compound	symmetry	method	remark	result
YB2C2	P4/mbm	r²SCAN	-	orbital-resolved DOS at EF for Y 4d (eV⁻¹ per Y atom) 0.53; orbital-resolved DOS at EF for B 2p (eV⁻¹ per B atom) 0.098; orbital-resolved DOS at EF for C 2p (eV⁻¹ per C atom) 0.065
costibite CoSbS	Pmn21	HSE06 + SOC	-	Seebeck tensor component Saa at 300 K without doping 601 μV K⁻¹; Seebeck tensor component Saa at 600 K without doping 362 μV K⁻¹; Seebeck tensor component Saa at 900 K without doping 268 μV K⁻¹; Sb (undoped, 300 K) 48 μV K⁻¹; Sb (undoped, 600 K) -30 μV K⁻¹; Sb (undoped, 900 K) -92 μV K⁻¹
Sc2Ir2Ga3Al	Cm	r²SCAN	-	reflectance at 450 nm 45 %; reflectance at 550 nm 52 %; reflectance at 633 nm 56 %; reflectance at 650 nm 57 %
MoRh7	Fm-3m	r²SCAN	-	unscreened intraband plasma energy 6.84 eV; first (lowest) plasmon energy 9.38 eV; Q_LSP (−ε′/ε″) at 633 nm 0.75; solar energy absorption of an opaque layer 20 %; visible light transmittance of a 10 nm film 8 %; average interband dielectric loss factor ε″ over the 800–2500 nm band 105
Sc4CSe	C2/c	r²SCAN	-	3d-projected electron count per Sc site in the occupied bands 1.8; mean energy of the filled scandium 3d states measured from the Fermi level -1.75 eV; 2p-projected electron count per C site in the occupied bands 3.5; mean energy of the filled carbon 2p states measured from the Fermi level -2.63 eV; 4p-projected electron count per Se site in the occupied bands 4.7; mean energy of the filled selenium 4p states measured from the Fermi level -4.91 eV
La4Ir2Sn3Ge2	C2/m	r²SCAN	-	perceptual lightness L* 74; a* coordinate in CIELAB color space 1; b* value 3; chroma in the CIE L*a*b* colour space 3
RbPd5Sb3	Cmcm	r²SCAN	-	transport spin polarization (negative if minority spins dominate) 0.00 %; minimum directional plasma frequency 2.46 eV; max. eigenvalue of the ωp tensor 3.39 eV; ρλ product 26.2 10⁻¹⁶ Ω m²; ρ × λ (best axis) 19.8 10⁻¹⁶ Ω m²; ρλ figure of merit along the least favorable axis 32.8 10⁻¹⁶ Ω m²
YNiAl3	Pnma	r²SCAN	-	phonon energy at 50% accumulation of the 77 K electrical resistivity 17 meV
K3FeAs2O6	P-3m1	r2SCAN+U	-	3p-projected electron count per K site in the occupied bands 6.0; normalized first moment of the occupied K 3p projected density of states about the VBM -12.41 eV; 3d-projected electron count per Fe site in the occupied bands 5.6; normalized first moment of the occupied Fe 3d projected density of states about the VBM -6.43 eV; 4s-projected electron count per As site in the occupied bands 1.2; normalized first moment of the occupied As 4s projected density of states about the VBM -7.44 eV
NbSbO4	Pna21	r²SCAN	signs depend on the cell's orientation	ionic Pockels tensor component r13^ion 15.1 pm/V; ionic Pockels tensor component r23^ion -13.1 pm/V; ionic Pockels tensor component r33^ion -11.1 pm/V; ionic Pockels tensor component r51^ion 4.37 pm/V; ionic Pockels tensor component r42^ion -1.75 pm/V
C13H14BrNO3S	P-1	HSE06	-	calculated electronic band gap 4.97 eV
C15H13FN2O	C2	r2SCAN+rVV10	-	hull distance 225 meV/atom; crystal binding energy relative to isolated atoms 5.12 eV/atom; density ρ 1.41 g/cm3